DFT results

compound; symmetry; functional; result
CsRh2P2; I4/mmm, #139; r2SCAN meta-GGA; "density 5.96 g/cm³; energy above competing phases -115 meV/atom; cohesive energy 4.54 eV/atom; states at Fermi level 0.27 per eV per atom"
Mg2AgInSe4; I-42m, #121; DFT (PBEsol); "elastic constant C33 58.34 GPa; elastic constant C44 20.25 GPa; Poisson's ratio (Hill average) 0.371; longitudinal speed of sound in a polycrystal 3.894 km/s; transverse speed of sound in a polycrystal 1.764 km/s; elastic Debye temperature 198.1 K"
RaPb(SO4)2; Pmc21, #26; HSE06 hybrid DFT; calculated band gap 6.2 eV
Sr3CaCoO6; R-3c, #167; r2SCAN+U; isochoric specific heat at 298 K 0.494 J/(g K)